First-principles data

At the DFT (r2SCAN) level, the GaMnY3S7(10-10) surface (P63, #173) (outermost layer a half layer of Mn, subsurface S) shows a directionally averaged tensile surface stress of -0.1 N/m.
At the DFT (r2SCAN) level, the Rh4ThB4(1 0 1) surface (P42/nmc, #137) (outermost layer a half layer of Th2B2, subsurface Rh) shows a directionally averaged tensile surface stress of 3.4 N/m.
At the DFT (r2SCAN) level, the Cu3Ti2(1 0 0) surface (P4/nmm, #129) (outermost layer Cu3Ti2, subsurface Cu3Ti2) shows a directionally averaged tensile surface stress of 1.8 N/m.
At the r2SCAN+U level, the (100) surface of AlVO3 (P-1) (ending in O over O and AlV) shows a directionally averaged tensile surface stress of 0.0 N/m.
At the DFT (r2SCAN) level, the Fe6ZrGe4(0001) surface (R-3m, #166) (outermost layer Ge, subsurface 3 Fe) shows a directionally averaged tensile surface stress of 3.2 N/m.
At the DFT (r2SCAN) level, the (010) surface of Sc5TiN6 (C2/m) (ending in Sc2N2 over ScTiN2) shows a directionally averaged tensile surface stress of 0.7 N/m.
According to DFT (r2SCAN), the (110) surface of Nb4V2Si5 (Ibam) (ending in Si over Si and Si) has a directionally averaged tensile surface stress of 2.8 N/m.
At the DFT (r2SCAN) level, the (10-10) surface of BaAu5 (P6/mmm) (ending in half a plane of BaAu over Au) shows a directionally averaged tensile surface stress of 1.3 N/m.
At the DFT (r2SCAN) level, the PtCaSi(1 0 0) surface (P213, #198) (outermost layer Si, subsurface Ca) shows a directionally averaged tensile surface stress of 0.7 N/m.